cubic ScAl$_3$(100) deposited on tetragonal HfSiO$_4$(110) was studied in r2SCAN+rVV10 (remark: this method failed a lab check: work of separation), where its work of interfacial separation equals 1.20 J m-2.

Within DD-r2SCANH with spin-orbit coupling, BaCaGeTe4 [I-4] is found to have a difference between the lowest direct and fundamental band gaps (E$_{dir}$ − E$_g$) in DD-r2SCANH of 0.42 eV.